Compound	Symmetry	System	Functional	Result	measured
orthorhombic Rh2SrO4	Pnma	element: Sr	harmonic phonons in HSE06 (as a correction to r2SCAN's)	HSE06 ratio of the top to the bottom of the first phonon gap (1 if gapless) 1.08; zero-point vibrational energy calculated with HSE06 70.2 meV/atom; HSE06 vibrational entropy S_vib at 298 K 119.0 J/(mol K); harmonic vibrational specific heat Cv at T = 298 K calculated with HSE06 130.2 J/(mol K); mean vibration frequency ⟨ω⟩ of strontium atoms at the HSE06 level 168 cm^-1; average force constant of strontium (HSE06) 162 N/m	-
cubic BN	F-43m	-	harmonic phonons in HSE06 (as a correction to r2SCAN's)	HSE06 ratio of the top to the bottom of the first phonon gap (1 if gapless) 1; zero-point vibrational energy calculated with HSE06 162.9 meV/atom; HSE06 vibrational entropy S_vib at 298 K 6.2 J/(mol K); harmonic vibrational specific heat Cv at T = 298 K calculated with HSE06 15.2 J/(mol K)	heat capacity = 16.6 J/(mol K) (cubic (β)); BN (phase not stated): standard entropy = 15 J/(mol K) (298 K)
hexagonal Li11O6	P63/mmc	element: O	harmonic phonons in HSE06 (as a correction to r2SCAN's, with PBEsol's Born charges)	HSE06 ratio of the top to the bottom of the first phonon gap (1 if gapless) 1; zero-point vibrational energy calculated with HSE06 79.2 meV/atom; HSE06 vibrational entropy S_vib at 298 K 221 J/(mol K); harmonic vibrational specific heat Cv at T = 298 K calculated with HSE06 299 J/(mol K); HSE06 oxygen phonon band center 372 cm^-1; average force constant of oxygen (HSE06) 145 N/m	-
tetragonal Ge2VO6	P42/mnm	element: Ge	harmonic phonons in HSE06 (with PBEsol+U's Born charges)	HSE06 ratio of the top to the bottom of the first phonon gap (1 if gapless) 1; zero-point vibrational energy calculated with HSE06 82.9 meV/atom; HSE06 vibrational entropy S_vib at 298 K 121.5 J/(mol K); harmonic vibrational specific heat Cv at T = 298 K calculated with HSE06 153.0 J/(mol K); mean vibration frequency ⟨ω⟩ of germanium atoms at the HSE06 level 277 cm^-1; average force constant of germanium (HSE06) 406 N/m	-